First-principles data

Ba₆Nb₅S₁₇ (P1, No. 1) | r2SCAN+rVV10 | spacing between the uppermost valence band and the next one of like spin: 0.66 eV